Simulation summary

TiW3(PO4)6 (space group P1, #1) was studied in r²SCAN+U, where its energy above hull equals 5 meV/atom and its density equals 4.14 g/cm³.
Within r²SCAN, Hf5BN4 (space group I4/m, #87) is found to have a thermal pressure at 300 K (a) of 4.7 MPa/K, a thermal pressure at 300 K (b) of 4.7 MPa/K and a thermal pressure at 300 K (c) of 5.1 MPa/K.